First-principles data

Nb8AsS (P4mm, #99) / r2SCAN / total magnetic moment: 0.00 μB per formula unit
CdIn2O4 (P4122) / r2SCAN / magnetic moment: 0.00 μB per formula unit
modified-fluorite RuO2 / vdW-DF3-opt2 / total spin moment per formula unit: 0.00 μB
melilite-type Y2Be2SiO7 / r2SCAN / total magnetic moment: 0.00 μB/formula unit
LiSrCaAlSbSe2 (R-3m, #166) / r2SCAN / total spin moment: 0.00 μB/formula unit
K2MnVCl6 (P21/c, #14) / r²SCAN+U / total magnetic moment per formula unit: 8.0 Bohr magnetons
Ca2MnNbO6 (P21/m, #11) / r²SCAN+U / total spin moment: 0.00 μB per formula unit
Ba2Ni5Ge4 (C2/m) / r2SCAN / total spin moment per formula unit: 0.00 μB